Simulation summary

At the r²SCAN level, Zr4Mo2Sn3C3 in C2/c shows an electric field gradient Vzz at Mo of -2.13 ×10²¹ V/m², a Mo-site field-gradient asymmetry parameter of 0.36, a magnitude of the Mo quadrupole coupling constant of 1.13 MHz and a highest-frequency Mo NQR line of 0.331 MHz.
At the r²SCAN+rVV10 level, ScSbSe3 in P21/m shows an electric field gradient Vzz at Sc of 0.93 ×10²¹ V/m², a Sc-site field-gradient asymmetry parameter of 0.17, a magnitude of the Sc quadrupole coupling constant of 4.93 MHz, a highest-frequency Sc NQR line of 1.05 MHz, an electric field gradient Vzz at Sb of -8.56 ×10²¹ V/m² and a Sb-site field-gradient asymmetry parameter of 0.04.
At the r²SCAN level, Ba2PdPtGa6 in R-3m shows an electric field gradient Vzz at Ba of -10.7 ×10²¹ V/m², a Ba-site field-gradient asymmetry parameter of 0.00, a magnitude of the Ba quadrupole coupling constant of 61.0 MHz, a highest-frequency Ba NQR line of 30.5 MHz and a Pd-site field-gradient asymmetry parameter of 0.00.
According to r²SCAN, KCeVO5 in C2/c has an electric field gradient Vzz at K of 2.52 ×10²¹ V/m², a K-site field-gradient asymmetry parameter of 0.94, a magnitude of the K quadrupole coupling constant of 3.68 MHz, a highest-frequency K NQR line of 2.09 MHz, an electric field gradient Vzz at Ce of -17.7 ×10²¹ V/m² and a Ce-site field-gradient asymmetry parameter of 0.64.
According to r²SCAN+rVV10, C12H14AgN7O3 in C2/c has an electric field gradient Vzz at Ag of -18.2 ×10²¹ V/m² and an Ag-site field-gradient asymmetry parameter of 0.67.
According to r²SCAN, Mg3Cu2 in R-3 has an electric field gradient Vzz at Cu of -3.45 ×10²¹ V/m², a Cu-site field-gradient asymmetry parameter of 0.07, a magnitude of the Cu quadrupole coupling constant of 18.4 MHz and a highest-frequency Cu NQR line of 9.19 MHz.
According to r²SCAN, Zr4Nb2Ga3C3 in C2/c has an electric field gradient Vzz at Nb of 2.78 ×10²¹ V/m², a Nb-site field-gradient asymmetry parameter of 0.33, a magnitude of the Nb quadrupole coupling constant of 21.5 MHz and a highest-frequency Nb NQR line of 3.55 MHz.
At the r²SCAN level, Cr2TiTe4 in Cm shows an electric field gradient Vzz at Ti of -2.45 ×10²¹ V/m², a Ti-site field-gradient asymmetry parameter of 0.52, a magnitude of the Ti quadrupole coupling constant of 14.6 MHz and a highest-frequency Ti NQR line of 3.05 MHz.
According to r²SCAN, Y2RhGe2 in C2/m has an electric field gradient Vzz at Rh of 8.41 ×10²¹ V/m² and a Rh-site field-gradient asymmetry parameter of 0.36.
At the r²SCAN+rVV10 level, CsSr2Br5 in Immm shows an electric field gradient Vzz at Cs of -4.79 ×10²¹ V/m², a Cs-site field-gradient asymmetry parameter of 0.54, a magnitude of the Cs quadrupole coupling constant of 0.397 MHz, a highest-frequency Cs NQR line of 0.083 MHz, an electric field gradient Vzz at Sr of -2.13 ×10²¹ V/m² and a Sr-site field-gradient asymmetry parameter of 0.44.
According to r²SCAN, Ti6GaAl in P-6m2 has an electric field gradient Vzz at Ga of 0.20 ×10²¹ V/m², a Ga-site field-gradient asymmetry parameter of 0.00, a magnitude of the Ga quadrupole coupling constant of 0.835 MHz, a highest-frequency Ga NQR line of 0.417 MHz, an electric field gradient Vzz at Al of 0.05 ×10²¹ V/m² and an Al-site field-gradient asymmetry parameter of 0.00.
According to r²SCAN+rVV10, Cd(O2)Cl2 in C2/m has an electric field gradient Vzz at O of 14.3 ×10²¹ V/m², an O-site field-gradient asymmetry parameter of 0.01, a magnitude of the O quadrupole coupling constant of 8.84 MHz and a highest-frequency O NQR line of 2.65 MHz.
At the r²SCAN+rVV10 level, BaRhS2 in Cmcm shows an electric field gradient Vzz at S of -8.77 ×10²¹ V/m², a S-site field-gradient asymmetry parameter of 0.06, a magnitude of the S quadrupole coupling constant of 14.7 MHz and a highest-frequency S NQR line of 7.36 MHz.
At the r²SCAN level, NaPdPu2S4 in Cmcm shows an electric field gradient Vzz at Na of 0.32 ×10²¹ V/m², a Na-site field-gradient asymmetry parameter of 0.37, a magnitude of the Na quadrupole coupling constant of 0.798 MHz and a highest-frequency Na NQR line of 0.408 MHz.
At the r²SCAN level, Ti5In4Al in P4/mmm shows an electric field gradient Vzz at Al of -2.49 ×10²¹ V/m², an Al-site field-gradient asymmetry parameter of 0.05, a magnitude of the Al quadrupole coupling constant of 8.84 MHz and a highest-frequency Al NQR line of 2.65 MHz.
At the r²SCAN+rVV10 level, Cs2Cu2TiS4 in P42/mcm shows an electric field gradient Vzz at Cs of -7.14 ×10²¹ V/m², a Cs-site field-gradient asymmetry parameter of 0.37, a magnitude of the Cs quadrupole coupling constant of 0.592 MHz, a highest-frequency Cs NQR line of 0.125 MHz, an electric field gradient Vzz at Cu of 1.88 ×10²¹ V/m² and a Cu-site field-gradient asymmetry parameter of 0.37.
At the r²SCAN level, LaMgZn11 in C2/m shows an electric field gradient Vzz at La of 4.28 ×10²¹ V/m², a La-site field-gradient asymmetry parameter of 0.04, a magnitude of the La quadrupole coupling constant of 21.3 MHz, a highest-frequency La NQR line of 4.57 MHz, an electric field gradient Vzz at Mg of 0.65 ×10²¹ V/m² and a Mg-site field-gradient asymmetry parameter of 0.23.
At the r²SCAN level, SrRh6Bi4 in P-6m2 shows an electric field gradient Vzz at Sr of -1.49 ×10²¹ V/m², a Sr-site field-gradient asymmetry parameter of 0.00, a magnitude of the Sr quadrupole coupling constant of 11.0 MHz and a highest-frequency Sr NQR line of 1.83 MHz.
According to r²SCAN, SrAgGe2 in Pnma has an electric field gradient Vzz at Sr of -1.38 ×10²¹ V/m², a Sr-site field-gradient asymmetry parameter of 0.70, a magnitude of the Sr quadrupole coupling constant of 10.1 MHz, a highest-frequency Sr NQR line of 1.62 MHz, an electric field gradient Vzz at Ag of 3.66 ×10²¹ V/m² and an Ag-site field-gradient asymmetry parameter of 0.35.
According to r²SCAN+rVV10, Tl2BaCaCl6 in P21/c has an electric field gradient Vzz at Tl of 4.55 ×10²¹ V/m², a Tl-site field-gradient asymmetry parameter of 0.81, an electric field gradient Vzz at Ba of 4.07 ×10²¹ V/m², a Ba-site field-gradient asymmetry parameter of 0.70, a magnitude of the Ba quadrupole coupling constant of 23.2 MHz and a highest-frequency Ba NQR line of 12.5 MHz.
According to r²SCAN, Fr2BiF6 in P-3m1 has an electric field gradient Vzz at F of 11.4 ×10²¹ V/m² and a F-site field-gradient asymmetry parameter of 0.05.
According to r²SCAN, NaMg(SO4)F in C2/c has an electric field gradient Vzz at Na of -1.54 ×10²¹ V/m², a Na-site field-gradient asymmetry parameter of 0.81, a magnitude of the Na quadrupole coupling constant of 3.87 MHz, a highest-frequency Na NQR line of 2.14 MHz, an electric field gradient Vzz at Mg of -2.74 ×10²¹ V/m² and a Mg-site field-gradient asymmetry parameter of 0.28.
At the r²SCAN level, Hf3SiC2 in P63/mmc shows an electric field gradient Vzz at Si of -7.94 ×10²¹ V/m², a Si-site field-gradient asymmetry parameter of 0.00, an electric field gradient Vzz at C of 0.31 ×10²¹ V/m² and a C-site field-gradient asymmetry parameter of 0.00.
At the r²SCAN+rVV10 level, Cs4AgAuP2 in C2/m shows an electric field gradient Vzz at Cs of -7.68 ×10²¹ V/m², a Cs-site field-gradient asymmetry parameter of 0.27, a magnitude of the Cs quadrupole coupling constant of 0.637 MHz, a highest-frequency Cs NQR line of 0.135 MHz, an electric field gradient Vzz at Ag of -25.0 ×10²¹ V/m² and an Ag-site field-gradient asymmetry parameter of 0.04.
At the r²SCAN level, LaMg4Pd2 in Cmmm shows an electric field gradient Vzz at La of 6.52 ×10²¹ V/m², a La-site field-gradient asymmetry parameter of 0.13, a magnitude of the La quadrupole coupling constant of 32.5 MHz, a highest-frequency La NQR line of 6.95 MHz, an electric field gradient Vzz at Pd of -7.14 ×10²¹ V/m² and a Pd-site field-gradient asymmetry parameter of 0.09.
At the r²SCAN level, RhZnSn4 in I4/mcm shows an electric field gradient Vzz at Rh of -1.10 ×10²¹ V/m², a Rh-site field-gradient asymmetry parameter of 0.00, an electric field gradient Vzz at Zn of -4.85 ×10²¹ V/m², a Zn-site field-gradient asymmetry parameter of 0.00, a magnitude of the Zn quadrupole coupling constant of 14.3 MHz and a highest-frequency Zn NQR line of 4.29 MHz.
At the r²SCAN level, Y3Ag2Zn7 in R-3m shows an electric field gradient Vzz at Ag of -3.73 ×10²¹ V/m² and an Ag-site field-gradient asymmetry parameter of 0.00.
At the r²SCAN level, BaPd2Cu3 in P6/mmm shows an electric field gradient Vzz at Ba of 12.2 ×10²¹ V/m², a Ba-site field-gradient asymmetry parameter of 0.00, a magnitude of the Ba quadrupole coupling constant of 69.4 MHz, a highest-frequency Ba NQR line of 34.7 MHz, an electric field gradient Vzz at Pd of -8.47 ×10²¹ V/m² and a Pd-site field-gradient asymmetry parameter of 0.00.
At the r²SCAN level, Ca2RhO3 in Immm shows an electric field gradient Vzz at Ca of 1.58 ×10²¹ V/m², a Ca-site field-gradient asymmetry parameter of 0.42, a magnitude of the Ca quadrupole coupling constant of 1.56 MHz, a highest-frequency Ca NQR line of 0.327 MHz, an electric field gradient Vzz at Rh of 4.69 ×10²¹ V/m² and a Rh-site field-gradient asymmetry parameter of 0.92.
At the r²SCAN level, Ba2Pd3Ge5 in Ibam shows an electric field gradient Vzz at Ba of 2.54 ×10²¹ V/m², a Ba-site field-gradient asymmetry parameter of 0.75, a magnitude of the Ba quadrupole coupling constant of 14.5 MHz and a highest-frequency Ba NQR line of 7.90 MHz.
At the r²SCAN+U+rVV10 level, TlMnFeCl6 in P312 shows an electric field gradient Vzz at Cl of 8.61 ×10²¹ V/m², a Cl-site field-gradient asymmetry parameter of 0.99, a magnitude of the Cl quadrupole coupling constant of 17.0 MHz and a highest-frequency Cl NQR line of 9.80 MHz.
At the r²SCAN level, Sc4Nb2Ga3N3 in C2/c shows an electric field gradient Vzz at Nb of 3.38 ×10²¹ V/m², a Nb-site field-gradient asymmetry parameter of 0.46, a magnitude of the Nb quadrupole coupling constant of 26.1 MHz and a highest-frequency Nb NQR line of 4.28 MHz.